Calculated properties

At the DFT (r2SCAN) level, Ti2Al4C5 in R-3m shows an Im ε_inter at ħω = 3 eV of 5.8 and an Im ε_inter at ħω = 5 eV of 7.0.
At the DFT (r2SCAN) level, Au6In2Ga in P-3m1 shows an Im ε_inter at ħω = 3 eV of 9.7 and an Im ε_inter at ħω = 5 eV of 4.9.
According to DFT (r2SCAN), Sc₂NbC₂ (scandium niobium carbide) in R3̄m has an Im ε_inter at ħω = 0.5 eV of 20, an Im ε_inter at ħω = 0.75 eV of 13, an Im ε_inter at ħω = 1 eV of 12, an Im ε_inter at ħω = 1.25 eV of 24, an Im ε_inter at ħω = 1.5 eV of 25 and an Im ε_inter at ħω = 2 eV of 11.
At the DFT (r2SCAN) level, V₂FeRh₃ intermetallic in Cmmm shows an Im ε_inter at ħω = 0.5 eV of 45, an Im ε_inter at ħω = 0.75 eV of 40, an Im ε_inter at ħω = 1 eV of 45, an Im ε_inter at ħω = 1.25 eV of 51, an Im ε_inter at ħω = 1.5 eV of 48 and an Im ε_inter at ħω = 2 eV of 42.
According to DFT (r2SCAN), Ca₃Pd₃Al intermetallic in Cmcm has an Im ε_inter at ħω = 0.5 eV of 90, an Im ε_inter at ħω = 0.75 eV of 57, an Im ε_inter at ħω = 1 eV of 30, an Im ε_inter at ħω = 1.25 eV of 21, an Im ε_inter at ħω = 1.5 eV of 13 and an Im ε_inter at ħω = 2 eV of 6.0.
At the DFT (r2SCAN) level, Mg4MnNb3N8 in R-3m shows an Im ε_inter at ħω = 0.5 eV of 22, an Im ε_inter at ħω = 0.75 eV of 7.7, an Im ε_inter at ħω = 1 eV of 3.2, an Im ε_inter at ħω = 1.25 eV of 1.6, an Im ε_inter at ħω = 1.5 eV of 1.5 and an Im ε_inter at ħω = 2 eV of 4.6.
According to DFT (r2SCAN), Pd₂PtAg₅ intermetallic in Pbam has an Im ε_inter at ħω = 0.5 eV of 98, an Im ε_inter at ħω = 0.75 eV of 35, an Im ε_inter at ħω = 1 eV of 25, an Im ε_inter at ħω = 1.25 eV of 20, an Im ε_inter at ħω = 1.5 eV of 17 and an Im ε_inter at ħω = 2 eV of 13.
At the DFT (r2SCAN) level, WRh₃Ir₂ intermetallic in Pmmn shows an Im ε_inter at ħω = 0.5 eV of 183, an Im ε_inter at ħω = 0.75 eV of 109, an Im ε_inter at ħω = 1 eV of 72, an Im ε_inter at ħω = 1.25 eV of 56, an Im ε_inter at ħω = 1.5 eV of 47 and an Im ε_inter at ħω = 2 eV of 40.
At the DFT (r2SCAN) level, MoPd₆Cu intermetallic in P4/mmm shows an Im ε_inter at ħω = 3 eV of 17 and an Im ε_inter at ħω = 5 eV of 5.8.
At the DFT (r2SCAN) level, Ca₂AgSi (calcium silver silicide) in P2₁/m shows an Im ε_inter at ħω = 0.5 eV of 7.3, an Im ε_inter at ħω = 0.75 eV of 9.9, an Im ε_inter at ħω = 1 eV of 19, an Im ε_inter at ħω = 1.25 eV of 23, an Im ε_inter at ħω = 1.5 eV of 23 and an Im ε_inter at ħω = 2 eV of 15.
According to DFT (r2SCAN), YRuIrP₂ (yttrium ruthenium iridium phosphide) in I4̄m2 has an Im ε_inter at ħω = 0.5 eV of 17, an Im ε_inter at ħω = 0.75 eV of 20, an Im ε_inter at ħω = 1 eV of 23, an Im ε_inter at ħω = 1.25 eV of 24, an Im ε_inter at ħω = 1.5 eV of 27 and an Im ε_inter at ħω = 2 eV of 17.
At the DFT (r2SCAN) level, Ag5Zn2Al in Pbam shows an Im ε_inter at ħω = 3 eV of 6.8 and an Im ε_inter at ħω = 5 eV of 3.2.
At the DFT (r2SCAN) level, La4Ag2ZnAl in R-3m shows an Im ε_inter at ħω = 3 eV of 8.5 and an Im ε_inter at ħω = 5 eV of 6.7.
At the DFT (r2SCAN) level, Ti₆MnP₂ (titanium manganese phosphide) in P6̄2m shows an Im ε_inter at ħω = 0.5 eV of 72, an Im ε_inter at ħω = 0.75 eV of 56, an Im ε_inter at ħω = 1 eV of 41, an Im ε_inter at ħω = 1.25 eV of 38, an Im ε_inter at ħω = 1.5 eV of 36 and an Im ε_inter at ħω = 2 eV of 23.
At the DFT (r2SCAN) level, CoNi₃ intermetallic in P6₃/mmc shows an Im ε_inter at ħω = 3 eV of 11 and an Im ε_inter at ħω = 5 eV of 3.8.
According to DFT (r2SCAN), Ti₅Si₃O in P6₃/mcm has an Im ε_inter at ħω = 0.5 eV of 65, an Im ε_inter at ħω = 0.75 eV of 41, an Im ε_inter at ħω = 1 eV of 27, an Im ε_inter at ħω = 1.25 eV of 25, an Im ε_inter at ħω = 1.5 eV of 24 and an Im ε_inter at ħω = 2 eV of 20.